DFT results

Formula  Symmetry  Theory  Remark  Total magnetic moment [μB per formula unit]
Fe2AgF6  P42nm  PBE+U  another spin order may be lower  1.00
PtCo2Ni  P4/mmm  WC  -  4.67
Zr5Te6  P63/mmc  r²SCAN+rVV10  the magnetic order is undecided  1.48
Fe3Co2Al8  I-43m  PBE  other calculations of this phase find no net moment  5.71
InAl3Te6  P32  r²SCAN+rVV10  -  0.00
Ba2BiScO6  Fm-3m  r2SCAN  -  0.00
Bi4SiO4(CO3)4  I-42d  HSE06  -  0.00
CaB2C6  P6/mmm  HSE06  -  0.00
Mn2Fe3Co2  Cm  HSE06  another spin order may be lower  18.99
Mn3Ge5Br16  Cm  r²SCAN+U+rVV10  -  5.00
ZnMn2F6  C2/m  HSE06  -  5.00
VNiCuZn  P4mm  r2SCAN  -  0.00
SrCl2·2H2O  C2/c  r²SCAN+rVV10  -  0.00
ScSiO2N  C2/m  r2SCAN  -  0.00
Mn2Ga  Fmmm  PBEsol  another spin order may be lower  3.36
Tl2MoCl6  I4/mmm  r²SCAN+U+rVV10  -  0.00